First-principles data

Q: What does r²SCAN give for Li$_{3}$Fe$_{5}$S$_{8}$ (P$\bar{4}$)?
A: The maximum local magnetic moment is 3.45 Bohr magnetons, the saturation magnetisation μ_0M_s is 0.11 T and the E(lowest non-FM order) − E(FM) is -341 meV per magnetic atom.

Task: estimate the r²SCAN result for Nb$_{4}$WN$_{3}$H$_{2}$ (P$\bar{6}$m2).
Answer: enthalpy of formation -0.76 eV atom⁻¹